Computed values

When C3H10Mn2N2Se2 [Cmc21] is calculated with r²SCAN+rVV10, the average N Bader charge is -1.20 e, the average H Bader charge is 0.17 e, the average Mn Bader charge is 1.16 e, the average C Bader charge is 0.23 e and the average Se Bader charge is -1.16 e.
When triclinic C₁₅H₁₀ClNO₄S [P1̄, No. 2] is calculated with r²SCAN+rVV10, the formation energy from the elements is -0.21 eV/atom.
When tetragonal ordered W₀.₈Mo₀.₂ [I4/m, No. 87] is calculated with r²SCAN, the density of states at the Fermi energy is 0.41 per eV per atom.
When trigonal Bi₂SbTe₃ [P3̄m1, No. 164] is calculated with r²SCAN+rVV10, the density of states at the Fermi energy including spin-orbit interaction is 0.05 per eV per atom.
When N on Se's site in KAuSe [Cmcm] (in the growth that favours it most) is calculated with r²SCAN+rVV10 with HSE06 band edges, the defect formation energy at the valence band maximum (q = +1) is 3.82 eV, the defect formation energy at the valence band maximum (q = 0) is 3.71 eV and the defect formation energy at the valence band maximum (q = -1) is 5.34 eV.
We ran r²SCAN+rVV10 on monoclinic YScBr₆ [C2, No. 5] and found that its shortest Sc–Br distance is 2.65 Å and its shortest Y–Br distance is 2.78 Å.
We ran r²SCAN on tetragonal CuGaGeS₄ [I4̄, No. 82] and found that its stiffness matrix element C11 is 78.9 GPa, its stiffness matrix element C12 is 35.7 GPa, its stiffness matrix element C13 is 39.6 GPa, its stiffness matrix element C33 is 85.1 GPa, its stiffness matrix element C44 is 44.5 GPa and its stiffness matrix element C66 is 47.8 GPa.
When Sr2Rh4GaAs3 [P-4m2] is calculated with r²SCAN, the V_zz(Sr) is 1.21 ×10²¹ V/m², the quadrupole asymmetry parameter for strontium is 0.66, the magnitude of e²qQ/h at the Sr site is 8.95 MHz, the highest Sr NQR frequency is 1.44 MHz, the V_zz(Ga) is -3.71 ×10²¹ V/m² and the quadrupole asymmetry parameter for gallium is 0.00.
We ran r²SCAN on triclinic MgGe₂O₅ [P1̄, No. 2] (600 K) and found that its ω at 50% κ_ph accumulation (100 nm grains) is 100 cm^-1 and its ω at 90% κ_ph accumulation (100 nm grains) is 348 cm^-1.
When chalcopyrite zinc tin arsenide is calculated with BEEF-vdW, the formation energy from the elements is -0.19 eV/atom. As measured, it has a formation enthalpy of -58.6 kJ/mol.
When hexagonal Y₃Mg₃AgAl₂ [P6̄2m, No. 189] is calculated with r²SCAN, the real permittivity ε′ at 633 nm is -8.7 and the imaginary part of the dielectric function at 633 nm is 23.
We ran r²SCAN+rVV10 on Ca2InBi6 [C2/m] and found that its compression modulus is 36 GPa.
We ran HSE06 on 2H-molybdenum diselenide and found that its calculated band gap is 1.39 eV. Measurements on it find a band gap of 1.1 eV (indirect).
We ran r²SCAN on the (110) surface of β-Cu2P2O7 [C2/m] (ending in O over O and Cu) and found that its outward displacement of the outermost O atoms relative to the slab centre is -0.01 Å.
We ran PBEsol on orthorhombic Ca₃Te₂Se [Immm, No. 71] (remark: without LO-TO splitting) and found that its maximum zone-center phonon frequency (no LO-TO splitting) is 197 cm^-1.
We ran r²SCAN on monoclinic zirconium tetrafluoride (ZrF₄) [P2₁/c, No. 14] (300 K) and found that its heat-carrier mean free path (median) is 18 nm, its v_median of heat-carrying phonons is 3.4 km s⁻¹ and its median relaxation time of heat-carrying phonons is 5.1 ps.
When oxygen on the chlorine site in monoclinic barium hexachloroplatinate (BaPtCl₆) [C2/c, No. 15] (Wyckoff position 8f (0.2, 0.49, 0.5)) is calculated with r²SCAN+rVV10 with HSE06 band edges, the emission FWHM at 300 K for hole capture in charge state -1 is 0.48 eV.
When cubic EuSc₂O₄ [Fd3̄m, No. 227] is calculated with r²SCAN, the separation of the two highest valence bands in the VBM spin channel is 0.00 eV.
When FeCo3 [C2/m] is calculated with r²SCAN, the logarithmic derivative of the magnetic moment with respect to volume is 0.41 and the hydrostatic bulk modulus is 201 GPa.
We ran r²SCAN on MgZrRhIr [F-43m] and found that its average Mg Bader charge is 1.60 e, its average Zr Bader charge is 1.74 e, its average Rh Bader charge is -1.31 e and its average Ir Bader charge is -2.03 e.
When cubic Fr₂LiTlF₆ [Fm3̄m, No. 225] is calculated with r²SCAN, the average Bader volume of Fr is 33.5 Å^3, the average Bader volume of Li is 3.9 Å^3, the average Bader volume of Tl is 14.7 Å^3 and the average Bader volume of F is 15.3 Å^3.
We ran r²SCAN on tetragonal YPtCuAl₂ [I4mm, No. 107] and found that its shear elastic modulus is 33.0 GPa, its elastic modulus is 90.6 GPa, its Poisson coefficient is 0.37, its crystallographic density D_x is 7.51 g/cm³, its hydrostatic bulk modulus is 117 GPa and its elastic anisotropy index Aᵁ is 1.6.
We ran r²SCAN on hexagonal Pd₆Ga₂As [P6̄2m, No. 189] and found that its average Pd Bader charge is -0.23 e, its average Ga Bader charge is 0.62 e and its average As Bader charge is 0.13 e.
When tetragonal LaNi₂SbP [P4/nmm, No. 129] is calculated with r²SCAN, the La 5d PDOS at E_F (states/eV/La atom) is 0.28, the La 4f PDOS at E_F (states/eV/La atom) is 0.083, the Ni 3d PDOS at E_F (states/eV/Ni atom) is 0.48, the Sb 5s PDOS at E_F (states/eV/Sb atom) is 0.019, the Sb 5p PDOS at E_F (states/eV/Sb atom) is 0.32 and the P 3p PDOS at E_F (states/eV/P atom) is 0.18.